Computed values

r2SCAN run on TiAl3-type Pd3In (space group I4/mmm), +1.5% uniaxial strain along [110] finished: average DOS within approximately ±0.2 eV of the Fermi level = 0.355 states/eV per atom, Fermi-surface average of vF = 7.352 10⁵ m/s, strain energy = 1.072 meV atom⁻¹, uniaxial stress (+ tensile, − compressive) = 1.417 GPa
r2SCAN run on HfZr₂Ru₃ (space group P3̄m1), (101̄0) surface plane, 7.9 Å film finished: average DOS within approximately ±0.2 eV of the Fermi level = 0.547 states/eV per atom
HSE06 run on V₂WSi₆ (space group C222), (0 0 1) surface plane, 19.1 Å film finished: average DOS within approximately ±0.2 eV of the Fermi level = 0.398 states/eV per atom
PBEsol run on CaGd₂Zn₆ (space group P6/mmm) finished: average DOS within approximately ±0.2 eV of the Fermi level = 0.756 states/eV per atom, spin polarisation in the vicinity of the Fermi level = 0.41 %, maximum spin magnetic moment on a single atom = 6.854 μ_B
HSE06 run on Al₈Ga (space group I4/mmm) finished: average DOS within approximately ±0.2 eV of the Fermi level = 0.344 states/eV per atom
r2SCAN run on TiNi₂Cu (space group P4/mmm) finished: average DOS within approximately ±0.2 eV of the Fermi level = 0.353 states/eV per atom, Fermi-surface average of vF = 4.670 10⁵ m/s, directionally averaged bare plasma frequency = 4.243 eV, intraband plasma energy for polarisation parallel to the basal plane = 4.782 eV, ħω_p,c = 2.876 eV, mean ρ0 × λ over crystal directions = 13.74 10⁻¹⁶ Ω m²
r2SCAN run on AuSi4Sb2 (space group C2/m) finished: average DOS within approximately ±0.2 eV of the Fermi level = 0.291 states/eV per atom
LDA run on RhAuCu₄ (space group Pmmm), +3% biaxial strain in the (001) plane finished: average DOS within approximately ±0.2 eV of the Fermi level = 0.728 states/eV per atom
PBEsol run on TaSiGe (space group P3212) finished: average DOS within approximately ±0.2 eV of the Fermi level = 0.357 states/eV per atom
HSE03 run on La₂Rh₄FeSb₃ (space group P4̄m2), on the lattice of La2Rh4FeAs3 finished: average DOS within approximately ±0.2 eV of the Fermi level = 0.401 states/eV per atom, spin polarisation in the vicinity of the Fermi level = -33.14 %, maximum spin magnetic moment on a single atom = 3.290 μ_B
SG4 run on cubic perovskite BaMoO₃, -3% uniaxial strain along [111], other dimensions held finished: average DOS within approximately ±0.2 eV of the Fermi level = 0.348 states/eV per atom, strain energy = 12.38 meV atom⁻¹, uniaxial stress (+ tensile, − compressive) = -10.13 GPa
PBEsol+SOC run on Lu₂AsO₂ (space group I4/mmm) finished: average DOS within approximately ±0.2 eV of the Fermi level = 0.146 states/eV per atom
r2SCAN run on WPt₂Ni₂ (space group C2/m), (0 0 1) surface plane, 8.6 Å film finished: average DOS within approximately ±0.2 eV of the Fermi level = 1.081 states/eV per atom
LAK run on BaPtGe₃ (space group I4mm) finished: average DOS within approximately ±0.2 eV of the Fermi level = 0.353 states/eV per atom
LDA run on CaNiO₂ (space group P4/mmm) finished: average DOS within approximately ±0.2 eV of the Fermi level = 0.643 states/eV per atom, Fermi-surface average of vF = 2.483 10⁵ m/s, spin polarisation in the vicinity of the Fermi level = -51.24 %, maximum spin magnetic moment on a single atom = 0.385 μ_B
rev-vdW-DF2 run on 1T-NbTe₂ finished: average DOS within approximately ±0.2 eV of the Fermi level = 0.690 states/eV per atom, Fermi-surface average of vF = 4.292 10⁵ m/s